{"formula": "TiAl3", "sg": "P4/mmm", "case": "on the lattice of CoAl3", "xc": "DFT (LDA)", "DOS within ~0.2 eV of EF [states/eV per atom]": 0.698}
{"formula": "hcp Hf", "sg": "P63/mmc", "case": "-2% biaxial strain in the (0001) plane", "xc": "DFT (PBE)", "DOS within ~0.2 eV of EF [states/eV per atom]": 0.809, "average vF [10⁵ m/s]": 3.805, "elastic strain energy [meV per atom]": 12.42, "average in-plane stress (tensile positive) [GPa]": -4.456}
{"formula": "shandite Ni3Sn2S2", "case": "at 7.5 GPa", "xc": "DFT (PBEsol)", "DOS within ~0.2 eV of EF [states/eV per atom]": 0.479}
{"formula": "Sn2PbSi5", "sg": "Cmm2", "case": "+2% biaxial strain in the (001) plane", "xc": "DFT (LDA)", "DOS within ~0.2 eV of EF [states/eV per atom]": 0.057}
{"formula": "Ru3Cu", "sg": "P-6m2", "xc": "DFT (r2SCAN)", "DOS within ~0.2 eV of EF [states/eV per atom]": 0.701, "average vF [10⁵ m/s]": 5.317, "modulus of rigidity (Hill average) [GPa]": 127.9, "VRH Young's modulus [GPa]": 331.2, "elastic stiffness c11 [GPa]": 497.9, "elastic stiffness c12 [GPa]": 177.8}
{"formula": "TiO", "sg": "P63/mmc", "xc": "DFT (PBEsol)", "DOS within ~0.2 eV of EF [states/eV per atom]": 0.411, "average vF [10⁵ m/s]": 3.542, "modulus of rigidity (Hill average) [GPa]": 177.4, "VRH Young's modulus [GPa]": 430.4, "elastic stiffness c11 [GPa]": 423.9, "elastic stiffness c12 [GPa]": 165.8}
{"formula": "Tl", "sg": "P63/mmc", "xc": "DFT (r2SCAN)", "DOS within ~0.2 eV of EF [states/eV per atom]": 0.412, "average vF [10⁵ m/s]": 11.34}
{"formula": "fcc Ca", "case": "at 1.5 GPa", "xc": "r²SCAN+D3(BJ)", "remark": "doubtful: the average over energy may be far from the value at the Fermi level itself, and can even change the other way", "DOS within ~0.2 eV of EF [states/eV per atom]": 1.170}